The (100) surface of Bi2WO4(TeO3)2 (space group C2/c) was studied in HSE06, as a correction to r²SCAN+rVV10, where its surface HSE06 ionization potential equals 6.34 eV and its E_vac − E_CBM (HSE06, most stable face) equals 2.37 eV.
A (001) slab of V₂O₅·3H₂O (space group #1) was studied in HSE06, as a correction to r²SCAN+rVV10, where its surface HSE06 ionization potential equals 10.36 eV.
Within HSE06, as a correction to r²SCAN+rVV10, a (021) slab of α-PbO2-type germania (remark: about 0.6 eV less on a face of like energy) is found to have a surface HSE06 ionization potential of 9.66 eV and an E_vac − E_CBM (HSE06, most stable face) of 5.58 eV.
The (110) surface of MgS (space group F-43m) (atoms: as cut, against: water) was studied in HSE06, as a correction to r²SCAN+rVV10, where its surface HSE06 ionization potential equals 6.09 eV and its surface electron affinity (EA) from the HSE06 hybrid functional equals 1.37 eV.